Computed values

At the r2SCAN level, DyNiPt3Al5 (P3m1) shows a cell volume of 173.9 Å³ and a number of formula units Z of 1.

According to r2SCAN, ZrPtSi (Pnma) has a cell volume (12 atoms) of 196.3 Å³.